Simulation summary

Crystal & Space group & Method & net magnetization [Bohr magnetons per atom] \\
\hline
tetragonal Ag2BeGeSe4 & I-42m, no. 121 & r2SCAN+rVV10 & 0.0 \\